r2SCAN run on CuAu-type InMg finished: states at the Fermi level per eV per atom of its element (In 5s) = 0.097, states at the Fermi level per eV per atom of its element (In 5p) = 0.42
r2SCAN run on AuCoLaGe2 (#119) finished: site moments (Co) = 1.74 μB, site moments (Au) = 0.05 μB
evGW0@r2SCAN run on KAg3CdC6N6 (P312) finished: computed smallest direct gap = 5.347 eV
r2SCAN+rVV10 run on Rb3InP2 (P-1) finished: elastic constant (C45) = 0.0 GPa, elastic constant (C46) = -0.5 GPa, elastic constant (C56) = -1.6 GPa
HSE06 run on alpha-Zn2V2O7 (C2/c), Pm on Zn's site (remark: further charges may be stable; 4f levels left out) finished: transition level above valence band (+1/0) = 2.87 eV, transition level below conduction band (+1/0) = 1.17 eV
HSE06+SOC run on C10H14CuIS2 (#12), negative charge carriers (e⁻) finished: highest power factor over relaxation time (300 K) = 5.9 ×10¹⁰ W/(m K² s), highest power factor over relaxation time (600 K) = 6.9 ×10¹⁰ W/(m K² s), highest power factor over relaxation time (900 K) = 5.9 ×10¹⁰ W/(m K² s)
r2SCAN+rVV10 run on HgC4N2H4Br2 (C2/m) finished: exfoliation energy = 18.2 meV/Å², exfoliation energy = 42 meV/atom, layer ionisation energy = 5.86 eV
r2SCAN+rVV10 run on La2NIBr2 (#12) finished: volume = 30 Å³ per atom